DFT results

| compound | symmetry | system | theory | remark | formation energy with the Fermi level at midgap [eV] |
|---|---|---|---|---|---|
| YMo2SbO9 | C2/c | Tb on Y's site, site 4e at 0 0.13 0.25, in the growth that favours it most | r2SCAN with HSE06 band edges | - | 0.04 |
| BaMo4O8(PO4)2 | I-42m | interstitial H, in the growth that favours it most | r2SCAN with HSE06 band edges | - | 1.09 |
| chalcopyrite CuGaTe2 | - | point defect H_i, in the growth that favours it most | r2SCAN+rVV10 with HSE06 band edges | - | 1.93 |
| BaAg2MgV2O8 | P-3 | point defect Li_Mg, in equilibrium with the phases into which the crystal would decompose | r2SCAN with HSE06 band edges | further charges may be stable | 0.18 |
| RbBaScSi3O9 | P21/c | point defect Zr_Sc, in the growth that favours it most | r2SCAN with HSE06 band edges | further charges may be stable | -0.87 |
| Sr2Bi2O2Se3 | C2/m | point defect F_Se, site 4i at 0.37 0 0.29, in the growth that favours it most | r2SCAN with HSE06 band edges | further charges may be stable | 1.27 |
| topaz-type Al2GeO4F2 | - | point defect Vac_F, in the growth that favours it most | r2SCAN with HSE06 band edges | further charges may be stable | 0.92 |
| rubidium palladium fluoride (Rb2PdF6) | Fm-3m | point defect S_F, in the growth that favours it most | r2SCAN with HSE06 band edges | - | 2.18 |